Simulation summary

[DFT-HSE06] KAlH4P4O14 (space group P-1): calculated min. direct gap = 7.93 eV, calculated SOC-corrected band gap = 7.82 eV